| Crystal | Symmetry | Theory | Mean interatomic distance between tellurium and its 4 nearest neighbouring atoms [Å] | Mean interatomic distance between selenium and its 4 nearest neighbouring atoms [Å] |
|---|---|---|---|---|
| Mg4TeSe3 | Cm | GGA-PBEsol | 2.737 | 2.590 |